Calculations on Au<sub>2</sub>SiSe<sub>3</sub> (Cmc2<sub>1</sub>) with SCAN+rVV10 yield a unit cell volume (24 atoms) of 604.3 Å³.
With MACE-MPA-0 (machine-learned potential), we obtain for MgB<sub>2</sub>GeN<sub>4</sub> (I-42m) a volume of the unit cell (Z = 2) of 138.4 Å³ and a volume per atom of 8.650 Å³.
Calculations on Ti<sub>2</sub>Co<sub>3</sub>NiSi<sub>4</sub> (C222) with HSE06 yield a unit-cell volume of 248.0 Å³, a number of formula units Z of 2 and a volume per atom of 12.40 Å³.
Calculations on Cs<sub>2</sub>H<sub>2</sub>SSe (Pm) with SevenNet-l3i5 (machine-learned potential) (remark: doubtful: it relaxed to a cell whose proportions differ from the given one's by over 8%) yield a unit cell volume of 205.2 Å³ and a number of atoms in the cell of 6.